MgCd2ZnTeS3 in Cm by PET-OMAD-S (machine-learned potential) => conventional cell volume 397.9 Å³, number of atoms in the cell 16, volume per atom 24.87 Å³
α-Sr2VO4 in I4/mmm by r2SCAN => unit cell volume 183.8 Å³, number of atoms in the cell 14
GaAlPSb in Pmm2 by PBEsol => unit cell volume (4 atoms) 97.35 Å³
Al2GeSiO7 in Cm by AM05 => volume of the conventional unit cell 231.9 Å³, number of formula units Z 2
Ho3Cu4Sn4 in C2/m by r2SCAN => unit-cell volume 445.5 Å³, number of formula units Z 2
AuIn3P2Te2 in P-4m2 by r2SCAN => cell volume V (Z = 1) 234.9 Å³
Mg4Ag3Au in Im-3m by MACE-MPA-0 (machine-learned potential) => conventional cell volume (Z = 2) 292.9 Å³
FeCo4Pd3 in I4/mmm by EAM (force field) => unit cell volume 204.2 Å³, number of atoms in the cell 16
MnFe2Al3 in P2/m by PBEsol => unit-cell volume 71.19 Å³, number of formula units Z 1
ZrSi2O6 in C222 by RPBE => volume of the conventional unit cell (18 atoms) 318.0 Å³, volume per atom 17.67 Å³
rhombohedral perovskite BiAlO3 by SevenNet-l3i5+D3(BJ) (machine-learned potential) => unit cell volume (hexagonal axes, 30 atoms) 330.4 Å³
MgZn2WN4 in I-42m by PET-MAD-S 1.6 (machine-learned potential) => volume of the conventional unit cell (Z = 2) 197.3 Å³
Cu2PuBr6 in P21/c by r2SCAN+U+rVV10 => volume of the conventional unit cell (Z = 2) 505.6 Å³
Rh5PdAl4 in P4/mmm by r2SCAN => unit cell volume (Z = 1) 135.0 Å³
Cu12Sb4S13 in I-43m by BLYP => conventional cell volume (58 atoms) 1218 Å³, volume per atom 21.00 Å³
AlRu2O6 in P321 by r2SCAN => volume of the unit cell 264.9 Å³, number of atoms in the cell 27, volume per atom 9.810 Å³
Ca3Mg2NbO6 in C2 by PBEsol => unit-cell volume 278.0 Å³, number of formula units Z 2
Cu2Zn2O3 in Pca21 by r2SCAN => volume of the unit cell 673.1 Å³, number of atoms in the cell 56
Ba4Sn3O10 in I4/mmm by PBEsol => unit cell volume (Z = 2) 506.5 Å³, volume per atom 14.90 Å³
Sr2Au2ZnSi5 in Amm2 by PET-OMat-S (machine-learned potential) => cell volume V 402.8 Å³, number of formula units Z 2
Fr2Li3IBr4 in Cm by PBEsol => unit-cell volume (20 atoms) 647.7 Å³
Sc4S in R-3m by MACE-MPA-0 (machine-learned potential) => volume of the conventional unit cell (hexagonal axes) 338.7 Å³, number of formula units Z 3
Nb2CrMo3 in R-3m by PBEsol => cell volume V (hexagonal axes) 286.9 Å³, number of formula units Z 3
Mo6SbS8 in R-3 by r2SCAN => cell volume V (hexagonal axes) 831.5 Å³, number of atoms in the cell 45
Cr(OH)2 in I4122 by r2SCAN => volume of the unit cell (20 atoms) 200.4 Å³
Ti2RhAl3 in Cmmm by MACE-MPA-0 (machine-learned potential) => conventional cell volume (Z = 2) 182.8 Å³, volume per atom 15.23 Å³
LiTi2VF11 in C2/m by PBE+U => unit-cell volume (Z = 2) 380.7 Å³
BeAg2SiC2 in P-6m2 by rev-vdW-DF2 => cell volume V 76.89 Å³, number of atoms in the cell 6
Ba2CaWO6 in I4/m by PBEsol => volume of the conventional unit cell (Z = 2) 290.9 Å³
NiSnP2O8 in C2/m by PET-OMat-S (machine-learned potential) => unit-cell volume 280.3 Å³, number of formula units Z 2
LiAs in P63/mmc by PBE => cell volume 67.90 Å³, number of atoms in the cell 4
NbV5W4 in P4/mmm by PET-OMAD-S (machine-learned potential) => cell volume V 144.2 Å³, number of atoms in the cell 10, volume per atom 14.42 Å³